Calculated properties

r²SCAN+U predicts that Mn3OF5 in P-1 has a nearest neighbours (Mn–O) of 1.89 Å and a nearest neighbours (Mn–F) of 2.03 Å.

r²SCAN gives La6Cu2Sn7 in C2/m (remark: metallic, and in good metals electrons carry most of the heat) a bulk over shear modulus of 1.92, a longitudinal sound speed of 3.88 km/s, a transverse sound speed of 2.15 km/s, a mean sound speed of 2.39 km/s, a Debye temperature of 234 K and a minimum lattice thermal conductivity of 0.49 W/(m K).

PET-OMat-S (machine-learned potential) gives Li14P2N6O3 in P-3 (+2.4% biaxial strain in the (0001) plane) an energy relative to the unstrained cell of 5.758 meV/atom and a mean in-plane stress, positive in tension of 4.049 GPa.

r²SCAN+rVV10 gives the (110) Cu3Be3AlSiTe8 surface in P-4 a work function of 5.25 eV.

r²SCAN+rVV10 gives Sr2Ca2Bi2O in I4/mmm a shear modulus of 33.3 GPa, a Young's modulus of 81.0 GPa, a Poisson ratio of 0.21, a density of 5.78 g/cm³, a hydrostatic bulk modulus of 47.1 GPa and a universal anisotropy index of 0.31.

PBEsol+DMFT gives MoAgCl6 in R-3 a largest lasting moment of a d shell in the paramagnet of 0.932 μB and a largest instantaneous moment of a d shell of 1.879 μB.

r²SCAN+rVV10 predicts that the (013) Cs3In2Sb2 surface in Immm has a surface energy of 0.33 J/m2.

r²SCAN+rVV10 gives BaPtAl in P4/nmm a unscreened plasma energy of free electrons of 4.43 eV, a least unscreened plasma energy over polarisations of 1.92 eV, a lowest plasmon of 7.60 eV, a plasmonic quality −ε1/ε2 at 633 nm of 0.47, a sunlight absorbed by an opaque piece of 39 % and a daylight through a 10 nm film of 34 %.

r²SCAN gives Sc4AgZn3 in R-3m a shear modulus of 44.8 GPa, a Young's modulus of 114 GPa, a Poisson ratio of 0.27, a density of 5.33 g/cm³, a hydrostatic bulk modulus of 83.7 GPa and a universal anisotropy index of 1.2.

r²SCAN predicts that AgAl7 in Fmmm has a states at the Fermi level per eV per atom of its element (Ag 4d) of 0.088 and a states at the Fermi level per eV per atom of its element (Al 3p) of 0.25.

r²SCAN gives NbPt8 in I4/mmm a permittivity at 633 nm (ε1) of -5.9 and a permittivity at 633 nm (ε2) of 31.

Boltzmann equation in PET-MAD, on a structure that the potential relaxed and DFT didn't gives Pb3Cu2O4 in P4_2/nnm (temperature: 300) a mean lattice thermal conductivity at 300 K by the Boltzmann equation in a learned potential of 1.25 W/(m K), a lattice thermal conductivity in its best direction at 300 K by the Boltzmann equation in a learned potential of 1.25 W/(m K), a lattice thermal conductivity in its worst direction at 300 K by the Boltzmann equation in a learned potential of 1.24 W/(m K), a ratio of the best direction's lattice thermal conductivity to the worst's at 300 K by the Boltzmann equation in a learned potential of 1.01, a mean lattice thermal conductivity with one isotope of each element at 300 K by the Boltzmann equation in a learned potential of 1.25 W/(m K) and a mean width of the phonons, as a share of their frequency, at 300 K by the Boltzmann equation in a learned potential of 3.92 %.

GGA-PBEsol gives Pb2CdSnTe4 in R3m a lowest optical phonon at the zone centre (negative if imaginary) of 43.24 cm⁻¹, a mean lattice thermal conductivity at 300 K of 1.017 W/(m K), a lattice thermal conductivity across the c axis at 300 K of 1.009 W/(m K), a lattice thermal conductivity along the c axis at 300 K of 1.035 W/(m K) and a mean lattice thermal conductivity at 300 K with a single isotope of each element of 1.019 W/(m K).

HSE predicts that CaLaCoCu in Amm2 has a formation energy of 0.18 eV/atom.

r²SCAN gives SrCa3O4 in Pm-3m a distance to the next valence band of 0.00 eV.

r²SCAN gives Li5ReN4 in Pmmn (remark: without LO-TO splitting) a highest zone-center phonon frequency of 963 cm-1.

r²SCAN+U predicts that NiGeO3 in R-3 has a bulk modulus of 216 GPa.

r²SCAN gives the (001) surface of YPdPt2 in P4/mmm (ending in half a plane of Pt over YPd) a surface energy of 2.07 J/m2.

optPBE-vdW predicts that VAu in P4/mmm (remark: not the ground state; doubtful; without LO-TO splitting) has a highest zone-center phonon frequency of 216 cm-1.

r²SCAN gives rhombohedral tricalcium silicate an energy above hull of 60 meV/atom, a cohesive energy of 6.03 eV/atom and a density of 3.13 g/cm³. In experiments on it, the density is 3.224 g/cm³ (hexagonal).

r²SCAN with HSE06 band edges predicts that a native sulfur interstitial (S_i) in PtS (platinum monosulfide) in P4_2/m has a unpaired electrons (charge +3) of 1, a unpaired electrons (charge +2) of 0.00, a unpaired electrons (charge +1) of 1 and a unpaired electrons (charge 0) of 0.00.

MACE-MPA-0 (machine-learned potential) predicts that Y4AsBiSb2 in Cmmm (-3.6% biaxial strain in the (001) plane) has a lowest optical phonon at the zone centre (negative if imaginary) of 52.75 cm⁻¹.

r²SCAN gives Ni3PdN in Pm-3m an interband ε2 (3 eV) of 10 and an interband ε2 (5 eV) of 7.1.

r²SCAN gives SrRuO3 in Cmcm an elastic constant (C11) of 364 GPa, an elastic constant (C12) of 93.0 GPa, an elastic constant (C13) of 72.0 GPa, an elastic constant (C22) of 219 GPa, an elastic constant (C23) of 129 GPa and an elastic constant (C33) of 371 GPa.